Formula  Space group  Functional  Result
CdHgBeSe3  Imm2, orthorhombic  DFT-PBEsol  volume of the conventional unit cell (12 atoms) 289.3 Å³; volume per atom 24.11 Å³
Zn5Hg2SeTe6  Imm2  PET-MAD-S 1.6+D3(BJ) (machine-learned potential)  volume of the conventional unit cell (Z = 2) 807.0 Å³; volume per atom 28.82 Å³
In2Mg2La  P4/nmm, tetragonal  DFT (r2SCAN)  volume of the conventional unit cell 263.9 Å³; number of formula units Z 2; volume per atom 26.39 Å³
ilmenite sodium metaantimonate  -  LAK  volume of the conventional unit cell (hexagonal axes) 389.4 Å³; number of atoms in the cell 30; volume per atom 12.98 Å³